Calculated properties

Crystal & Space group & Case & Method & Result \\
\hline
Cu$_4$KP$_2$ & No. 166 & wavelength: 633, thickness: 10 & PBE & colour coordinate b* -2; chroma √(a*² + b*²) 5; total solar absorptance of a smooth, flat surface 55 %; visible light transmittance of a 10 nm thick film 32 %; bandwidth of hyperbolic dispersion 0.97 eV \\
rutile rhodium dioxide & - & wavelength: 633, thickness: 200 & PBEsol & colour coordinate b* -4; chroma √(a*² + b*²) 9; total solar absorptance of a smooth, flat surface 61 %; daylight transmittance at a film thickness of 200 nm 0.0 %; bandwidth of hyperbolic dispersion 0.00 eV; reflectivity difference ΔR between polarisations at λ = 633 nm 14 points \\